Simulation summary

| Compound | Space group | Theory | Result |
|---|---|---|---|
| tetragonal AlInLi<sub>2</sub>Se<sub>4</sub> | I-4 | PET-OMAD-S+D3(BJ) (machine-learned potential) | unit cell volume 371.9 Å³; number of formula units Z 2 |
| monoclinic Ba<sub>3</sub>ClI<sub>5</sub> | P2/m | DFT-PBE | unit cell volume (18 atoms) 1207 Å³ |
| orthorhombic C<sub>2</sub>MgN<sub>2</sub>Si<sub>3</sub> | Pmn2<sub>1</sub> | DFT (r2SCAN) | unit cell volume 166.7 Å³; number of atoms in the cell 16 |
| orthorhombic Ge<sub>2</sub>Si<sub>2</sub>WZr | Amm2 | DFT (LDA) | unit cell volume 365.9 Å³; number of atoms in the cell 24 |